Computed values

We ran GAM on tetragonal CoS (space group P4/nmm) (remark: other calculations of this phase find no net moment) and found that its total spin moment is 0.58 μB/formula unit. We ran DFT (r2SCAN) on Ca4GeO6 (space group R-3c) and found that its total spin moment is 0.00 μB/formula unit. When YRu2Hg3 (space group P6/mmm) is calculated with DFT (r2SCAN) (remark: another spin order may be lower), the total spin moment is 2.15 μB/formula unit. We ran DFT (r2SCAN) on tetragonal MgZr₂Cu₂ (space group P4₂/mnm) and found that its total spin moment is 0.97 μB/formula unit. When tetragonal ZrMo₂C (space group I4/mmm) is calculated with DFT (r2SCAN), the total spin moment is 0.00 μB/formula unit. We ran DFT (r2SCAN) on Heusler Co2FeGe (space group Fm-3m) and found that its total spin moment is 6.0 μB/formula unit. When orthorhombic MgMn₂O₃ (space group Immm) is calculated with PBEsol+SOC (remark: not the ground state), the total spin moment is 9.71 μB/formula unit. We ran DFT (r2SCAN) on tetragonal DyAgSb₂ (space group P4/nmm) (remark: other calculations of this phase find no net moment) and found that its total spin moment is 4.79 μB/formula unit. When orthorhombic Zn₃As₂O₆ (space group Pbam) is calculated with r2SCAN+rVV10, the total spin moment is 0.00 μB/formula unit. When γ-Ni₂SiO₄ is calculated with r2SCAN0 (remark: other calculations of this phase find no net moment), the total spin moment is 4.00 μB/formula unit. We ran PBEsol+SOC on cubic Fe₆Al₂O (space group Fm3̄m) (remark: another spin order may be lower) and found that its total spin moment is 7.71 μB/formula unit. We ran DFT (r2SCAN) on cubic Ni₃In₃Ga₄ (space group Im3̄m) and found that its total spin moment is 0.00 μB/formula unit. We ran DFT (PBEsol) on tetragonal V₂Au₃Zn (space group P4/mmm) and found that its total spin moment is 0.00 μB/formula unit. We ran DFT (r2SCAN) on trigonal TaSbO₄F₂ (space group P3₂) and found that its total spin moment is 0.00 μB/formula unit. When cubic Cs₂TlCrF₆ (space group Fm3̄m) is calculated with r2SCAN+U (remark: the magnetic order is undecided), the total spin moment is 0.00 μB/formula unit. When monoclinic NiMoO(PO₄) (space group C2/c) is calculated with DFT (r2SCAN), the total spin moment is 0.00 μB/formula unit.